Within LDA, Y2PtAl3 in R-3m is found to have a unit cell volume (hexagonal axes, 18 atoms) of 331.8 Å³.